Computed values

[DFT (r2SCAN)] Dy2CuS (Cmcm): 300 K resistivity of 8-nm-wide square nanowires from r2SCAN, corrected for spin-orbit interaction where applicable = 40.0 μΩ cm, τ_Drude (300 K, r2SCAN, SOC-corrected where applicable) = 10.9 fs, electrical resistivity due to phonon scattering at 77 K in the Ziman approximation, using r2SCAN with any correction for spin-orbit interaction = 7.02 μΩ cm, r2SCAN plasma frequency = 3.51 eV, (1/ρ)(dρ/dT) of the phonon-limited resistivity at 300 K in r2SCAN with any SOC correction = 0.351 % per K, resistivity anisotropy ρ_max/ρ_min (r2SCAN, with any spin-orbit correction) = 4.07
[DFT (r2SCAN)] Zr3MgP4 (Pm-3m, cubic), spin-orbit: if heavy: 300 K resistivity of 8-nm-wide square nanowires from r2SCAN, corrected for spin-orbit interaction where applicable = 41.6 μΩ cm
[DFT (r2SCAN)] Ti5Ge3 (P63/mcm): 300 K resistivity of 8-nm-wide square nanowires from r2SCAN, corrected for spin-orbit interaction where applicable = 45.0 μΩ cm, τ_Drude (300 K, r2SCAN, SOC-corrected where applicable) = 15.4 fs, electrical resistivity due to phonon scattering at 77 K in the Ziman approximation, using r2SCAN with any correction for spin-orbit interaction = 6.81 μΩ cm, r2SCAN plasma energy including any spin-orbit correction = 2.38 eV, (1/ρ)(dρ/dT) of the phonon-limited resistivity at 300 K in r2SCAN with any SOC correction = 0.381 % per K, resistivity anisotropy ρ_max/ρ_min (r2SCAN, with any spin-orbit correction) = 2.09